Simulation summary

Sr2Cu3O4Br2 in I4/mmm by r2SCAN+rVV10 → density ρ 4.96 g/cc, atomization energy per atom 4.47 eV/atom
Hf5CuSn3 in P6_3/mcm by DFT-r2SCAN → density ρ 11.89 g/cc, energy relative to the most stable decomposition products -14 meV/atom, atomization energy per atom 5.47 eV/atom, density of states at the Fermi energy 0.76 per eV per atom
TiRh in Cmmm by DFT-r2SCAN → density ρ 8.49 g/cc, atomization energy per atom 5.88 eV/atom, density of states at the Fermi energy 0.84 per eV per atom [experiment: TiRh (phase not stated): density 8.31 g/cm³]
chalcopyrite CuBSe2 in I-42d by DFT-r2SCAN → density ρ 5.71 g/cc, energy relative to the most stable decomposition products 42 meV/atom, atomization energy per atom 3.97 eV/atom
BaCoOS in Cmcm by DFT-r2SCAN → density ρ 5.29 g/cc, energy relative to the most stable decomposition products 15 meV/atom, atomization energy per atom 4.95 eV/atom
scheelite-type calcium selenate by DFT-PBEsol → density ρ 4.107 g/cc, mean nearest-neighbor separation 1.794 Å, lattice constant a 5.054 Å, lattice constant c 11.59 Å, average distance from the Se site to its 4 nearest neighbors 1.668 Å [experiment: density 3.93 g/cm³ (tetragonal), a = 5.047, c = 11.664 Å (tetragonal)]
crednerite CuMnO2 by r2SCAN+U+rVV10 → density ρ 5.47 g/cc, energy relative to the most stable decomposition products -12 meV/atom [experiment: density 5.46 g/cm³ (crednerite, calculated from X-ray cell)]
BaPd2Pb2 in C2/m by DFT-r2SCAN → density ρ 9.40 g/cc, energy relative to the most stable decomposition products -61 meV/atom, atomization energy per atom 3.78 eV/atom, density of states at the Fermi energy 0.46 per eV per atom
EuRhO3 in Pnma by DFT-PBE → density ρ 8.28 g/cc, energy relative to the most stable decomposition products -4 meV/atom, atomization energy per atom 5.25 eV/atom, density of states at the Fermi energy 1.52 per eV per atom
NiFe2SbO6 in P1 by r2SCAN+U → density ρ 6.01 g/cc, energy relative to the most stable decomposition products 39 meV/atom
Hg2AuSbF6 in R3 by r2SCAN+rVV10 → density ρ 9.09 g/cc, energy relative to the most stable decomposition products 39 meV/atom, atomization energy per atom 3.14 eV/atom, density of states at the Fermi energy 0.07 per eV per atom
NaMnF3 in Pnma by r2SCAN+U → density ρ 3.55 g/cc, energy relative to the most stable decomposition products -8 meV/atom [experiment: density 3.48 g/cm³]
Ag2NiCl6 in C2/m by DFT-r2SCAN → density ρ 4.16 g/cc, energy relative to the most stable decomposition products 76 meV/atom, atomization energy per atom 2.66 eV/atom
Cs2Pt3Te4 in Fmmm by r2SCAN+rVV10 → density ρ 7.62 g/cc, atomization energy per atom 4.05 eV/atom
ThOs(CN)6 in P312 by r2SCAN+rVV10 → density ρ 3.65 g/cc, atomization energy per atom 6.61 eV/atom
K2TaNbSe6 in Cm by r2SCAN+rVV10 → density ρ 5.04 g/cc, energy relative to the most stable decomposition products 10 meV/atom, atomization energy per atom 4.41 eV/atom, density of states at the Fermi energy 0.11 per eV per atom
Hf6IrPbBi in P-6 by DFT-r2SCAN → density ρ 14.20 g/cc, energy relative to the most stable decomposition products -20 meV/atom, atomization energy per atom 6.00 eV/atom, density of states at the Fermi energy 0.58 per eV per atom
Sr8Fe3N8 in C2/m by DFT-r2SCAN → density ρ 4.56 g/cc, energy relative to the most stable decomposition products 13 meV/atom, atomization energy per atom 4.29 eV/atom, density of states at the Fermi energy 0.19 per eV per atom
Bi2VO5 in I4mm by r2SCAN+U+rVV10 → density ρ 8.24 g/cc
SrReN3 in R3c by DFT-r2SCAN → density ρ 8.10 g/cc, energy relative to the most stable decomposition products 84 meV/atom, atomization energy per atom 5.35 eV/atom
NbReSi in Ima2 by DFT-r2SCAN → density ρ 11.36 g/cc, energy relative to the most stable decomposition products -90 meV/atom, atomization energy per atom 6.79 eV/atom, density of states at the Fermi energy 0.43 per eV per atom
CaAgSb in P-62m by DFT-r2SCAN → density ρ 6.02 g/cc, energy relative to the most stable decomposition products -76 meV/atom, atomization energy per atom 3.31 eV/atom, density of states at the Fermi energy 0.00 per eV per atom
AlPaO4 in I41/amd by DFT-r2SCAN → density ρ 6.95 g/cc, atomization energy per atom 7.16 eV/atom
L12 Zr3Al by r2SCAN+rVV10 → density ρ 6.01 g/cc, energy relative to the most stable decomposition products -12 meV/atom, atomization energy per atom 5.73 eV/atom, density of states at the Fermi energy 0.67 per eV per atom [experiment: density 5.971 g/cm³ (X-ray density)]